compound & space group & method & remark & result \\
\hline
rhombohedral NaLiNb$_2$O$_6$ & R3 & MACE-MPA-0 (machine-learned potential) & - & cell volume (hexagonal axes) 359.7 Å³; number of formula units Z 3 \\
orthorhombic Zr$_2$Ti$_2$Hg & Cmmm & PET-OMat-S (machine-learned potential) & - & cell volume (Z = 4) 407.8 Å³ \\
Cd2Ge2PSbAs2 & C2 & HSE06 & - & volume of the unit cell 415.8 Å³; number of formula units Z 2 \\
monoclinic AgPdNi$_2$Si$_4$ & Pm & SevenNet-0 (machine-learned potential) & doubtful: it relaxed to a cell whose proportions differ from the given one's by over 8% & unit-cell volume 112.4 Å³; number of atoms in the cell 8; volume per atom 14.05 Å³ \\
monoclinic CaTlInBrCl$_3$ & Cm & PET-OMAD-S (machine-learned potential) & - & unit cell volume (14 atoms) 429.7 Å³; volume per atom 30.69 Å³ \\
tetragonal NaGdCu$_2$F$_8$ & I422 & r²SCAN+U & - & unit cell volume (24 atoms) 300.2 Å³ \\
hexagonal Sc$_4$InSnC$_2$ & P$\bar{6}$m2 & r2SCAN & - & cell volume V (Z = 1) 147.1 Å³; volume per atom 18.39 Å³ \\
Rb3BaH5 & P-3m1 & r2SCAN & - & unit cell volume (18 atoms) 437.6 Å³ \\
orthorhombic SrCaAuN & Cmcm & r2SCAN & - & volume of the conventional unit cell 346.8 Å³; number of formula units Z 4; volume per atom 21.67 Å³ \\
tetragonal Ba$_{24}$Zr$_3$RuO$_{31}$S & P4mm & r2SCAN & - & unit-cell volume (Z = 1) 1258 Å³ \\
Ca4ErO(BO3)3 & Cm & r2SCAN & - & cell volume (36 atoms) 441.0 Å³ \\
orthorhombic cesium metavanadate (CsVO$_3$) & Pbcm & PBE+U & - & unit cell volume 418.6 Å³; number of atoms in the cell 20 \\